First-principles data

1. CoTiF6 in C2/m, No. 12: r2SCAN+U average Bader charge of Co 1.62 e, average Bader charge of Ti 2.61 e, average Bader charge of F -0.70 e
2. TlCu3Se2 in C2/m, No. 12: r2SCAN + spin-orbit coupling (remark: The undoped crystal's own electrons and holes change the coefficient by 10 μV/K or more up to 10¹⁹ per cm³ at 300 K, up to 10²⁰ at 600 K and up to 10²⁰ at 900 K, and the second set's often at heavier doping and lower temperature too. Those values, of which some even have their sign reversed, hang on the gap, and on giving electrons and holes the same relaxation time. r2SCAN usually makes a gap too narrow. HSE06 gives these bands a gap of 0.62 eV) intrinsic Seebeck coefficient at 300 K -54 uV/K, intrinsic Seebeck coefficient at 600 K -84 uV/K, intrinsic Seebeck coefficient at 900 K -90 uV/K
3. Sr2TeF2 in I4/mmm, No. 139, temp. 600 K: DFT (r2SCAN) κ_L 1.9 W/m-K, lattice thermal conductivity κ_pure of isotopically pure material 1.9 W/m-K, lattice thermal conductivity including grain-boundary scattering (100 nm grains) 1.6 W/m-K, phonon thermal diffusivity D_ph 1.1 mm²/s, volumetric heat capacity at constant volume 1.79 MJ/(m³ K), specific-heat-weighted anharmonic phonon linewidth in percent of frequency 4.8
4. Mg(H2PO4)2·4H2O in P-1, No. 2, CB electrons: r2SCAN + spin-orbit coupling thermoelectric power at 900 K and a carrier density of 1e+18 cm⁻³ -549 uV/K, thermoelectric power at 900 K and a carrier density of 1e+19 cm⁻³ -352 uV/K, thermoelectric power at 900 K and a carrier density of 1e+20 cm⁻³ -168 uV/K
5. Rb2NaP in P63/mmc, No. 194, (0001)-plane biaxial strain: +1.5%, cell clamped out of plane: hybrid DFT (HSE06) lowest optical phonon frequency at Γ (imaginary shown as negative) 48.53 cm-1
6. Nb5Mo4Rh in P4/mmm, No. 123: DFT (r2SCAN) bandwidth of hyperbolic dispersion 0.00 eV, interband ε_2 averaged over 800–2500 nm 68
7. K2Mn3Te4 in Ibam, No. 72: r2SCAN+rVV10 centroid of the K-projected phonon DOS 86 cm-1, centroid of the Mn-projected phonon DOS 159 cm-1, centroid of the Te-projected phonon DOS 93 cm-1
8. LaCrGa5 in P4/mmm, No. 123: DFT (r2SCAN) highest spin moment in any atom-centred sphere 3.00 μ_B
9. hexagonal TaSi2: DFT (r2SCAN) root-mean-square displacement of Ta along one axis at 298 K 0.048 Å, root-mean-square displacement of Si along one axis at 298 K 0.063 Å
10. Sc2SbSe in Pnma, (100) surface, 13.5 Å film: hybrid DFT (HSE06) (remark: doubtful: it includes the strain energy of another functional's geometry) surface energy γ 1.20 J m⁻²
11. orthorhombic AgInSe2: r2SCAN+rVV10 shifted to the HSE06 gap refractive index for 589 nm light polarised parallel to the a-axis 2.79, n (E ∥ b, λ = 589 nm) 2.84, refractive index n_c at 589 nm 2.83 [lab value: AgInSe2 (I-42d): refractive index = 2.8265 (at 1050 nm, in the basal plane), refractive index = 2.6274 (at 10000 nm, along c)]
12. YInGeS4 in P21, No. 4: r2SCAN+rVV10 and r2SCAN elastic constant C11 77.7 GPa, elastic constant C12 14.1 GPa, elastic constant C13 14.2 GPa, elastic constant C22 73.6 GPa, elastic constant C23 9.4 GPa, elastic constant C33 41.3 GPa